Calculated properties

Na2Pb2Ge2O7 [P-3, no. 147] | r2SCAN meta-GGA | effective mass of electrons 0.53 mₑ
CClSb [I4mm, no. 107], at 1.5 GPa | rVV10 | effective mass of electrons 0.74 mₑ
C15H12Ag2N4O6S [P-1] | r²SCAN+rVV10 | effective mass of electrons 7.10 mₑ
B3N2P [I-4m2, no. 119] | GFN1-xTB (tight binding) | effective mass of electrons 1.35 mₑ
ScIn2AuO6 [P-1, no. 2] | r2SCAN meta-GGA | effective mass of electrons 1.06 mₑ
C18H18S4 [P2_1/c, no. 14] | r²SCAN+rVV10 | effective mass of electrons 9.80 mₑ
C32H24Br4N8O10Zn [P-1] | r²SCAN+rVV10 | effective mass of electrons 4.30 mₑ
Li2AlBSe4 [I-4, no. 82] | HSE06 hybrid DFT | effective mass of electrons 0.41 mₑ